Simulation summary

Q: What does DFT-r2SCAN give for CaPdIn3 [I4mm, No. 107]?
A: The conventional cell volume is 245.1 Å³, the number of formula units Z is 2 and the volume per atom is 24.51 Å³.